Calculated properties

| Compound | Space group | System | Method | Net magnetic moment [μB per atom] |
|---|---|---|---|---|
| cubic K2Pb2O3 (potassium lead oxide) | I213 | - | r2SCAN | 0.00 |
| Co3Al2 | P4/mmm | +1.5% biaxial strain in the (001) plane, other dimensions held | PBEsol | 0.40 |
| Cu3Nb2O8 | P-1 | - | r2SCAN+U | 0.00 |
| orthorhombic LiCoBr3 (lithium cobalt bromide) | Ama2 | - | r2SCAN+U+rVV10 | 0.00 |